First-principles data

When 18H-carborundum (temp. 600 K) is calculated with DFT (r2SCAN), the frequency at 50% cumulative lattice thermal conductivity is 212 cm-1 and the frequency at 90% cumulative lattice thermal conductivity is 381 cm-1.